Simulation summary

Task: estimate the rev-vdW-DF2 result for cubic Y2O3 [Ia-3].
Answer: unit cell volume 1194 Å³ and number of atoms in the cell 80

Task: estimate the AM05 result for Mg3Pt2Cu [Cmmm].
Answer: cell volume V 183.5 Å³ and number of atoms in the cell 12

Q: What does r2SCAN give for Rh₃Sn₂Ge [P6̄2m]?
A: The unit cell volume (Z = 1) is 112.2 Å³.

Task: estimate the WC result for Au (gold) [Fm3̄m].
Answer: cell volume (4 atoms) 68.45 Å³

Q: What does r2SCAN give for Ga₄GeSb₂Se [I4̄2m]?
A: The cell volume is 421.3 Å³ and the number of atoms in the cell is 16.

Task: estimate the r2SCAN result for BaLa₂ZrO₆ [R3].
Answer: unit cell volume (hexagonal axes) 510.4 Å³ and number of atoms in the cell 30

Task: estimate the PBEsol result for TaTiW₂ [Fm3̄m].
Answer: unit cell volume (Z = 4) 256.7 Å³ and volume per atom 16.04 Å³

Task: estimate the r2SCAN+U result for Ni4Co2O5(O2) [P-3m1].
Answer: unit cell volume 122.3 Å³ and number of formula units Z 1

Task: estimate the r2SCAN+U result for Ca16Cr15AsO48 [P-1].
Answer: unit cell volume 839.2 Å³, number of atoms in the cell 80 and volume per atom 10.49 Å³

Task: estimate the HSE06+D3(BJ) result for C5H5Cl3Ti [P21/m].
Answer: cell volume V 391.3 Å³, number of formula units Z 2 and volume per atom 13.98 Å³

Task: estimate the PBE+D3(BJ) result for AuGaTe₂ [P6̄m2].
Answer: conventional cell volume 375.5 Å³ and number of formula units Z 3

Task: estimate the r2SCAN+U result for K₂MnV₂O₇ [P4̄2₁m].
Answer: volume of the unit cell (24 atoms) 409.4 Å³

Task: estimate the PBEsol result for IrMn [C2/m].
Answer: volume of the conventional unit cell (Z = 2) 52.06 Å³ and volume per atom 13.01 Å³

Q: What does MACE-MPA-0 (machine-learned potential) give for MoCo5 [Cmmm]?
A: The volume of the unit cell is 136.6 Å³ and the number of atoms in the cell is 12.

Task: estimate the rVV10 result for HfSnS₂Se₂ [Cm].
Answer: unit-cell volume (12 atoms) 303.8 Å³

Task: estimate the LDA result for CrMoRu₆ [P6̄m2].
Answer: cell volume (8 atoms) 104.8 Å³

Q: What does r2SCAN+SOC give for SrCu₄Sb₂ [R3̄m]?
A: The unit cell volume (hexagonal axes, 21 atoms) is 407.5 Å³.

Q: What does PBEsol give for Li₃Bi (trilithium bismuthide) [P6₃/mmc]?
A: The unit-cell volume is 164.4 Å³ and the number of formula units Z is 2.

Task: estimate the BEEF-vdW result for Ba₂HfO₄ [I4/mmm].
Answer: unit cell volume 239.2 Å³, number of formula units Z 2 and volume per atom 17.09 Å³

Task: estimate the r2SCAN+rVV10 result for La₁₀Sn₃Bi₃ [P6̄2m].
Answer: cell volume V (16 atoms) 547.4 Å³ and volume per atom 34.21 Å³

Q: What does HSE06 give for Li₆YLuP₄ [C2/m]?
A: The unit cell volume (24 atoms) is 376.1 Å³ and the volume per atom is 15.67 Å³.

Q: What does r2SCAN+rVV10 give for RbSbTe₄ [P1̄]?
A: The cell volume V is 466.0 Å³ and the number of atoms in the cell is 12.

Task: estimate the MACE-MPA-0+D3(BJ) (machine-learned potential) result for ordered TiPtS₃.₅Te₀.₅ [Cm].
Answer: unit cell volume (24 atoms) 470.0 Å³

Q: What does r2SCAN+D4 give for InAl3B2As6 [P3m1]?
A: The cell volume V is 244.8 Å³ and the number of formula units Z is 1.